DFT results

Y5Te [P4/mmm] by r2SCAN meta-GGA -> shear elastic modulus 27.6 GPa, E 69.3 GPa, Poisson's ratio ν 0.26, calculated density 5.09 g/cm^3, bulk modulus B 46.3 GPa, elastic anisotropy (universal index) 1.6